First-principles data

crystal	space group	functional	permittivity at 633 nm (ε1)	permittivity at 633 nm (ε2)
LaRhSb	P63/mmc	r2SCAN+rVV10	0.65	12
V2GaN	R3m	r2SCAN	3.3	17
ZrNiGe2	P4/nmm	r2SCAN	0.67	19
SrPd2Al2	I4/mmm	r2SCAN	-17	8.3
LaYPtAg	F-43m	r2SCAN	-0.54	7.2
Sr3GeN	Pm-3m	r2SCAN+rVV10	4.3	1.4
HfZrAg2Ge4	P4mm	r2SCAN	-2.2	29
LaIr4Sn6	I-42m	r2SCAN	17	12
La2ZnAl7	P4mm	r2SCAN	-0.93	29
Ba3Pt2Zn2	Immm	r2SCAN	-2.5	16
Ta3Nb2W4	C2/m	r2SCAN	-1.7	22
ZrRu6Al5	Immm	r2SCAN	0.23	8.7